Computed values

| Compound | Space group | Method | Result |
|---|---|---|---|
| B6O12TeZn4 | I-43m | r²SCAN shifted to the HSE06 gap | onset of direct absorption at 10 per μm 6.60 eV; direct absorption at 589 nm 0.00 per μm; efficiency of an ideal solar cell 0.5 μm thick by direct absorption 0.0 % |
| Ca4O19Sb6 | I23 | r²SCAN shifted to the HSE06 gap | onset of direct absorption at 10 per μm 5.60 eV; direct absorption at 589 nm 0.00 per μm; efficiency of an ideal solar cell 0.5 μm thick by direct absorption 0.0 % |
| Fr2GdI6Li | Fm-3m | r²SCAN+rVV10 shifted to the HSE06 gap | onset of direct absorption at 10 per μm 4.85 eV; direct absorption at 589 nm 0.00 per μm; efficiency of an ideal solar cell 0.5 μm thick by direct absorption 0.1 % |
| F3PdRb | Pm-3m | r²SCAN shifted to the HSE06 gap | onset of direct absorption at 10 per μm 4.04 eV; direct absorption at 589 nm 0.00 per μm; efficiency of an ideal solar cell 0.5 μm thick by direct absorption 0.0 % |
| BaCl4 | P-1 | r²SCAN+rVV10 shifted to the HSE06 gap | onset of direct absorption at 10 per μm 4.17 eV; direct absorption at 589 nm 0.00 per μm; efficiency of an ideal solar cell 0.5 μm thick by direct absorption 0.0 % |
| alpha-hafnium tungstate | - | r²SCAN shifted to the HSE06 gap | onset of direct absorption at 10 per μm 5.55 eV; direct absorption at 589 nm 0.00 per μm; efficiency of an ideal solar cell 0.5 μm thick by direct absorption 0.0 % |
| BaCl8Rb6 | Fm-3m | r²SCAN+rVV10 shifted to the HSE06 gap | onset of direct absorption at 10 per μm 7.26 eV; direct absorption at 589 nm 0.00 per μm; efficiency of an ideal solar cell 0.5 μm thick by direct absorption 0.0 % |
| FeO6Ra2Sb | Fm-3m | r²SCAN+U shifted to the HSE06 gap | onset of direct absorption at 10 per μm 3.60 eV; direct absorption at 589 nm 0.00 per μm; efficiency of an ideal solar cell 0.5 μm thick by direct absorption 1.5 % |
| francium hydride | Pm-3m | r²SCAN+rVV10 shifted to the HSE06 gap | onset of direct absorption at 10 per μm 3.82 eV; direct absorption at 589 nm 0.00 per μm; efficiency of an ideal solar cell 0.5 μm thick by direct absorption 2.4 % |
| Br3MnN | C2/m | r²SCAN+U+rVV10 shifted to the HSE06 gap | onset of direct absorption at 10 per μm 1.93 eV; efficiency of an ideal solar cell 0.5 μm thick by direct absorption 29.0 % |
| Ba2HoO6Pa | Fm-3m | r²SCAN shifted to the HSE06 gap | onset of direct absorption at 10 per μm 6.59 eV; direct absorption at 589 nm 0.00 per μm; efficiency of an ideal solar cell 0.5 μm thick by direct absorption 0.0 % |
| O6Se2Y | P2_1/c | r²SCAN shifted to the HSE06 gap | onset of direct absorption at 10 per μm 1.53 eV; efficiency of an ideal solar cell 0.5 μm thick by direct absorption 30.3 % |
| K2O6PuU | Fm-3m | r²SCAN shifted to the HSE06 gap | onset of direct absorption at 10 per μm 3.75 eV; direct absorption at 589 nm 0.00 per μm; efficiency of an ideal solar cell 0.5 μm thick by direct absorption 1.8 % |
| Cs2HgZnF6 | Fm-3m | r²SCAN shifted to the HSE06 gap | onset of direct absorption at 10 per μm 5.53 eV; direct absorption at 589 nm 0.00 per μm; efficiency of an ideal solar cell 0.5 μm thick by direct absorption 0.0 % |
| F6PuZn | Fm-3m | r²SCAN shifted to the HSE06 gap | onset of direct absorption at 10 per μm 6.38 eV; direct absorption at 589 nm 0.00 per μm; efficiency of an ideal solar cell 0.5 μm thick by direct absorption 0.0 % |
| SrFeCmHfO6 | F-43m | r²SCAN+U shifted to the HSE06 gap | onset of direct absorption at 10 per μm 5.00 eV; direct absorption at 589 nm 0.00 per μm; efficiency of an ideal solar cell 0.5 μm thick by direct absorption 0.3 % |
| Ag2F7Sr2 | C2/m | r²SCAN shifted to the HSE06 gap | onset of direct absorption at 10 per μm 1.36 eV |
| F6Fr2LiSc | Fm-3m | r²SCAN shifted to the HSE06 gap | onset of direct absorption at 10 per μm 8.89 eV; direct absorption at 589 nm 0.00 per μm; efficiency of an ideal solar cell 0.5 μm thick by direct absorption 0.0 % |
| Cs4F3H | Pm-3m | r²SCAN+rVV10 shifted to the HSE06 gap | onset of direct absorption at 10 per μm 5.19 eV; direct absorption at 589 nm 0.00 per μm; efficiency of an ideal solar cell 0.5 μm thick by direct absorption 0.1 % |
| Rb2Ca2(SO4)3 | P213 | r²SCAN shifted to the HSE06 gap | onset of direct absorption at 10 per μm 8.88 eV; direct absorption at 589 nm 0.00 per μm; efficiency of an ideal solar cell 0.5 μm thick by direct absorption 0.0 % |
| LiSc2I6 | P-1 | r²SCAN+rVV10 shifted to the HSE06 gap | onset of direct absorption at 10 per μm 1.55 eV; efficiency of an ideal solar cell 0.5 μm thick by direct absorption 19.5 % |
| oldhamite (calcium sulfide) | - | r²SCAN shifted to the HSE06 gap | onset of direct absorption at 10 per μm 4.40 eV; direct absorption at 589 nm 0.00 per μm; efficiency of an ideal solar cell 0.5 μm thick by direct absorption 0.0 % |
| Sm2Zr2O7 | Fd-3m | r²SCAN shifted to the HSE06 gap | onset of direct absorption at 10 per μm 6.30 eV; direct absorption at 589 nm 0.00 per μm; efficiency of an ideal solar cell 0.5 μm thick by direct absorption 0.0 % |
| AtCa2N2 | C2/c | r²SCAN shifted to the HSE06 gap | onset of direct absorption at 10 per μm 1.46 eV; efficiency of an ideal solar cell 0.5 μm thick by direct absorption 24.0 % |